Computed values

crystal & space group & functional & result \\
\hline
InGa2Sb3 & I-4m2 & MACE-MPA-0 (machine-learned potential) & conventional cell volume (12 atoms) 381.8 Å³; volume per atom 31.82 Å³ \\
Lu4CNO2 & I4/mmm & MACE-MPA-0 (machine-learned potential) & unit-cell volume (16 atoms) 217.0 Å³ \\
L11 CuPt & R$\bar{3}$m, No. 166 & r2SCAN+SOC & conventional cell volume (hexagonal axes) 81.55 Å³; number of atoms in the cell 6; volume per atom 13.59 Å³ \\
tetragonal PtBa$_2$H$_4$ & I4/mmm, No. 139 & DFT (r2SCAN) & unit cell volume (14 atoms) 244.4 Å³ \\
orthorhombic NbTaHfN$_3$ & Imm2, No. 44 & DFT (PBE) & unit cell volume (Z = 2) 133.7 Å³ \\
tetragonal InRbBr$_2$F$_2$ & P4/mmm, No. 123 & DFT (r2SCAN) & conventional cell volume 158.3 Å³; number of formula units Z 1 \\
Cs2KCrF6 & Fm-3m & HSEsol & volume of the unit cell (Z = 4) 708.7 Å³ \\
monoclinic Zn$_2$SSe & Cm, No. 8 & DFT (r2SCAN) & conventional cell volume 337.9 Å³; number of atoms in the cell 16 \\
Pt2Cu7Al7 & C2/m & DFT (r2SCAN) & unit-cell volume (32 atoms) 450.6 Å³ \\
orthorhombic In$_4$Au & Ccce, No. 68 & DFT (PBE) & volume of the conventional unit cell 518.0 Å³; number of formula units Z 4 \\
RbAg3Se2 & C2/m & PET-OMat-S (machine-learned potential) & cell volume V (24 atoms) 622.5 Å³ \\
tetragonal PdRhSc$_2$ & P4/mmm, No. 123 & DFT-LDA & unit-cell volume 65.27 Å³; number of atoms in the cell 4 \\
ScAlN2 & Imma & SevenNet-0 (machine-learned potential) & unit cell volume (32 atoms) 322.8 Å³ \\
trigonal LuScO$_3$ & P3m1, No. 156 & DFT (PBEsol) & volume of the unit cell (5 atoms) 57.72 Å³; volume per atom 11.54 Å³ \\
Ni2In-type SrF$_2$ & P6$_3$/mmc, No. 194 & DFT (r2SCAN) & unit cell volume 83.88 Å³; number of formula units Z 2 \\
cubic InRu$_2$Hf & Fm$\bar{3}$m, No. 225 & PET-OMat-S (machine-learned potential) & unit-cell volume (Z = 4) 270.0 Å³ \\